Calculated properties

We ran r2SCAN+rVV10 on trigonal ScZnPS (P3m1, No. 156) and found that its net magnetization is 0.00 μ_B/atom.
When hexagonal CaFeAl9 (P63/mmc, No. 194) is calculated with DFT-r2SCAN, the net magnetization is 0.00 μ_B/atom.
We ran r2SCANh on tetragonal Ge3Si (P-4m2, No. 115) and found that its net magnetization is 0.00 μ_B/atom.
We ran r2SCAN+rVV10 on trigonal Pb7LaGdTh7Cl48 (P3, No. 143) (remark: the magnetic order is undecided) and found that its net magnetization is 0.11 μ_B/atom.